AgTlSe2 (space group P-31m, no. 162)
functional: AM05
calculated band gap E_g: 0.00 eV
measured: AgTlSe2 (phase not stated): band gap 0.72 eV

EuLiPSe4 (space group Ama2, no. 40)
functional: r2SCAN+rVV10
pressure coefficient of the band gap dE_g/dP: -18.6 meV/GPa
calculated band gap volume deformation potential: 0.54 eV
calculated logarithmic volume derivative of the minimum direct bandgap: 0.51 eV
logarithmic derivative of the magnetic moment with respect to volume: 0.02
B: 28.9 GPa

Sc5Co2In4 (space group Pbam)
functional: Meep, on r2SCAN
wire-grid PER at 365 nm: 28.3 dB
optical transmission through the wire-grid polarizer (WGP) at 365 nm: 66 %

tungsten disulfide (0001)/SrZn2P2(0001) junction
functional: r2SCAN+rVV10
interface separation energy: 0.390 J/m²
shortest distance across the interface: 2.97 Å
interfacial dipole: -0.324 eV

C12H8N2O4Zn (space group Fdd2, no. 43)
functional: r2SCAN+rVV10
electron effective mass m*: 15.00 m0

LaCaON (space group P4/mmm, no. 123)
functional: r2SCAN
absolute value of eQV_zz/h at the lanthanum nucleus: 48.2 MHz
highest ν_NQR(La): 10.3 MHz
V_zz(O): -3.26 ×10²¹ V/m²
O quadrupolar asymmetry parameter η_Q: 0.00
absolute value of eQV_zz/h at the oxygen nucleus: 2.02 MHz
highest ν_NQR(O): 0.605 MHz

NiKO6I (space group P312, no. 149), under uniaxial strain of +2.4% in the [0001] direction
functional: r2SCAN
remark: doubtful: two programs disagree under PBEsol
optical transition energy (median): 4.026 eV

Pd2Co3Pt2Ni (space group I-4m2)
functional: HSE12
net magnetic moment μ: 1.18 μ_B/atom

Ti2AsTe2 (space group R-3m, no. 166)
functional: r2SCAN+rVV10
maximum ρλ over the transport axes: 67.6 ×10⁻¹⁶ Ω m²

WTi2 (space group I4/mmm, no. 139)
functional: r2SCAN
Ti local moment: 0.40 Bohr magnetons
W local moment: -0.12 Bohr magnetons

Tb7As3Se6 (space group P-31m, no. 162)
functional: r2SCAN+rVV10
remark: 4f moments left out
net magnetic moment μ: 0.00 μ_B/atom

GaAlP2 (space group P-4m2), Ga on Al's site, in the growth that favours it most
functional: r2SCAN with HSE06 band edges
defect formation energy at mid-gap: 0.01 eV